Calculated properties

Co1 Ge1 Tm1 [Pnma] by r2SCAN => shear modulus of elasticity 71.9 GPa, tensile modulus 175 GPa, Poisson's ratio σ 0.22, crystallographic density Dx 9.79 g cm⁻³, bulk modulus 103 GPa, universal anisotropy index (5G_V/GR + KV/KR − 6) 0.30
Mn4 Si5 W2 [Ibam] by r2SCAN => shear modulus of elasticity 99 GPa, tensile modulus 251 GPa
Ca1 Ga2 Sn1 [P4/mmm] by r2SCAN => shear modulus of elasticity 20.5 GPa, tensile modulus 54.1 GPa, Poisson's ratio σ 0.32, crystallographic density Dx 5.58 g cm⁻³, bulk modulus 49.7 GPa, universal anisotropy index (5G_V/GR + KV/KR − 6) 0.20
F8 Sb1 Y1 [P21/m] by r2SCAN => shear modulus of elasticity 23.4 GPa, tensile modulus 60.1 GPa, Poisson's ratio σ 0.28, crystallographic density Dx 4.45 g cm⁻³, bulk modulus 44.2 GPa, universal anisotropy index (5G_V/GR + KV/KR − 6) 0.31
Cu4 In1 Ti1 [F-43m] by r2SCAN => shear modulus of elasticity 58.0 GPa, tensile modulus 152 GPa, Poisson's ratio σ 0.31, crystallographic density Dx 8.34 g cm⁻³, bulk modulus 136 GPa, universal anisotropy index (5G_V/GR + KV/KR − 6) 0.23
Ba1 Cu2 O8 V2 [I-42d] by r²SCAN+U => shear modulus of elasticity 39 GPa, tensile modulus 98 GPa
Ge1 Mo1 V6 [Cmmm] by r2SCAN => shear modulus of elasticity 70.1 GPa, tensile modulus 188 GPa, Poisson's ratio σ 0.34, crystallographic density Dx 7.27 g cm⁻³, bulk modulus 202 GPa, universal anisotropy index (5G_V/GR + KV/KR − 6) 0.03
Ba1 F6 Pd1 [R-3m] by r2SCAN => shear modulus of elasticity 24.9 GPa, tensile modulus 65.2 GPa, Poisson's ratio σ 0.31, crystallographic density Dx 5.13 g cm⁻³, bulk modulus 56.8 GPa, universal anisotropy index (5G_V/GR + KV/KR − 6) 0.48
F2 O1 Sb4 Sr8 [I4/mmm] by r²SCAN+rVV10 => shear modulus of elasticity 30.2 GPa, tensile modulus 74.5 GPa, Poisson's ratio σ 0.23, crystallographic density Dx 4.79 g cm⁻³, bulk modulus 46.6 GPa, universal anisotropy index (5G_V/GR + KV/KR − 6) 0.24
Y4RhSeS2 [P2/m] by r2SCAN => shear modulus of elasticity 41.3 GPa, tensile modulus 105 GPa, Poisson's ratio σ 0.28, crystallographic density Dx 5.50 g cm⁻³, bulk modulus 78.9 GPa, universal anisotropy index (5G_V/GR + KV/KR − 6) 0.66
Mg1 Pd5 Sb1 [P4/mmm] by r2SCAN => shear modulus of elasticity 51.5 GPa, tensile modulus 138 GPa, Poisson's ratio σ 0.34, crystallographic density Dx 9.55 g cm⁻³, bulk modulus 140 GPa, universal anisotropy index (5G_V/GR + KV/KR − 6) 0.87
Ca2 O6 Ta1 V1 [P21/c] by r2SCAN => shear modulus of elasticity 98 GPa, tensile modulus 250 GPa